First-principles data

- Hg₂CdCl₆ (space group P3̄1m): r²SCAN+rVV10 unit cell volume (Z = 1) 226.3 Å³
- Sc₄As₂PSe (space group P4/mmm): HSE unit cell volume 158.7 Å³, number of atoms in the cell 8
- monazite-type LaVO₄: r²SCAN+D4 unit cell volume (24 atoms) 331.2 Å³
- YAgMnBr₆ (space group Pnn2): r²SCAN+U+rVV10 unit cell volume (18 atoms) 515.0 Å³, volume per atom 28.61 Å³